First-principles data

PBEsol+DMFT predicts that CsCl-type ruthenium aluminide (RuAl) has an electronic specific-heat coefficient γ of 4.574 mJ/(mol K²). PBEsol+DMFT predicts that LaFePdSb<sub>2</sub> in P4/nmm, No. 129 has an electronic specific-heat coefficient γ of 15.665 mJ/(mol K²). PBEsol+DMFT predicts that TiNi<sub>4</sub>Al<sub>5</sub> in P4/mmm, No. 123 has an electronic specific-heat coefficient γ of 13.39 mJ/(mol K²). PBEsol+DMFT gives VW3CN3 in Amm2 (on the lattice of NbW3CN3) an electronic specific-heat coefficient γ of 9.432 mJ/(mol K²). PBEsol+DMFT gives MnCoB<sub>2</sub> in Pmc2<sub>1</sub>, No. 26 (at p = 2 GPa) an electronic specific-heat coefficient γ of 16.512 mJ/(mol K²). PBEsol+DMFT predicts that IrPtNiSi<sub>3</sub> in Pmm2, No. 25 has an electronic specific-heat coefficient γ of 6.330 mJ/(mol K²). PBEsol+DMFT gives Cr<sub>3</sub>Fe<sub>3</sub>N<sub>2</sub> in P321, No. 150 (superlattice with 1/1 periodicity) an electronic specific-heat coefficient γ of 61.208 mJ/(mol K²). PBEsol+DMFT predicts that NbSeS in P3m1, No. 156 (superlattice with 2/2 periodicity) has an electronic specific-heat coefficient γ of 5.301 mJ/(mol K²). PBEsol+DMFT gives NbMo<sub>3</sub>Se<sub>7</sub>Te in P3m1, No. 156 an electronic specific-heat coefficient γ of 8.05 mJ/(mol K²). PBEsol+DMFT gives VFe<sub>2</sub>Ni in R-3m, No. 166 (at the lattice parameters of MnFe<sub>2</sub>Ni) an electronic specific-heat coefficient γ of 83.80 mJ/(mol K²). PBEsol+DMFT gives paramontroseite vanadium dioxide (VO2) (-1% uniaxial strain parallel to [001]) an electronic specific-heat coefficient γ of 27.249 mJ/(mol K²). PBEsol+DMFT gives PdNi<sub>2</sub>InSb in P3m1, No. 156 (+1% equibiaxial strain in (0001)) an electronic specific-heat coefficient γ of 8.250 mJ/(mol K²). PBEsol+DMFT predicts that Heusler NbCo<sub>2</sub>Al in Fm-3m, No. 225 (ε<sub>biax</sub> = +1.6% in the (001) plane, all other strains zero) has an electronic specific-heat coefficient γ of 30.076 mJ/(mol K²). PBEsol+DMFT gives titanium ditelluride (TiTe2) in Cmce, No. 64 an electronic specific-heat coefficient γ of 4.464 mJ/(mol K²). PBEsol+DMFT gives Fe<sub>2</sub>Co<sub>2</sub>Al<sub>3</sub>Si in P4/mmm, No. 123 (P4/mmm configuration, 17% heteroatomic pairs) an electronic specific-heat coefficient γ of 29.496 mJ/(mol K²). PBEsol+DMFT gives MgCdNi4Ga2 in Cmmm an electronic specific-heat coefficient γ of 12.728 mJ/(mol K²). PBEsol+DMFT gives TiSn<sub>2</sub>Te<sub>6</sub> in P-31m, No. 162 an electronic specific-heat coefficient γ of 18.927 mJ/(mol K²). PBEsol+DMFT predicts that Cr<sub>4</sub>BC in I422, No. 97 has an electronic specific-heat coefficient γ of 15.030 mJ/(mol K²). PBEsol+DMFT predicts that NbPtSi in Pnma has an electronic specific-heat coefficient γ of 4.332 mJ/(mol K²). PBEsol+DMFT predicts that YFeRuAsP in C2, No. 5 has an electronic specific-heat coefficient γ of 7.860 mJ/(mol K²). PBEsol+DMFT predicts that Ti<sub>4</sub>InN<sub>2</sub>S in P-6m2, No. 187 (ε<sub>biax</sub> = +2.4% in the (11-20) plane, all other strains zero) has an electronic specific-heat coefficient γ of 12.888 mJ/(mol K²). PBEsol+DMFT gives WCo4Cu in F-43m an electronic specific-heat coefficient γ of 20.262 mJ/(mol K²). PBEsol+DMFT gives tetragonal SrCuO<sub>2</sub> (+1.2% uniaxial strain parallel to [110]) an electronic specific-heat coefficient γ of 2.676 mJ/(mol K²). PBEsol+DMFT predicts that Fe<sub>4</sub>IrAl<sub>5</sub> in P4/mmm, No. 123 (-1.6% equibiaxial strain in (001)) has an electronic specific-heat coefficient γ of 42.77 mJ/(mol K²).